Simulation summary

Compound; Symmetry; Case; Method; Remark; Thermopower at 900 K for a doping level of 1e+18 cm⁻³ [μV K⁻¹]; Thermopower at 900 K for a doping level of 1e+19 cm⁻³ [μV K⁻¹]; Thermopower at 900 K for a doping level of 1e+20 cm⁻³ [μV K⁻¹]; Thermopower at 900 K for a doping level of 1e+21 cm⁻³ [μV K⁻¹]
Cd(C4H3N2Cl)2(SCN)2; P-1; holes; HSE06 + spin-orbit coupling; The holes are so heavy that they may hop rather than move in bands, which the calculation assumes; 769; 571; 372; 168